crystal & space group & functional & result \\
\hline
trigonal TiCdTeO$_{6}$ & P312 & DFT-PBEsol & conventional cell volume (Z = 1) 110.5 Å³ \\
RaNi4O8 & R-3m & r2SCAN+U & conventional cell volume (hexagonal axes, Z = 3) 548.3 Å³ \\
rhombohedral Zr$_{2}$C & R$\bar{3}$m & DFT (r2SCAN) & cell volume V (hexagonal axes) 156.0 Å³; number of atoms in the cell 9 \\
triclinic Si$_{3}$O$_{11}$P$_{2}$ & P$\bar{1}$ & r2SCAN+rVV10 & unit cell volume (32 atoms) 429.4 Å³ \\
rhombohedral Al$_{8}$Cu$_{9}$Y$_{2}$ & R$\bar{3}$m & DFT (r2SCAN) & cell volume (hexagonal axes, Z = 3) 839.0 Å³ \\
wurtzite CdSe & P63mc & DFT-PBE & cell volume (Z = 2) 119.6 Å³ \\
trigonal Ga$_{3}$AlN$_{2}$Sb$_{2}$ & P3m1 & DFT (r2SCAN) & unit-cell volume 152.4 Å³; number of formula units Z 1; volume per atom 19.05 Å³ \\
LaYCrN4 & P21/m & DFT-PBEsol & unit cell volume 196.1 Å³; number of formula units Z 2 \\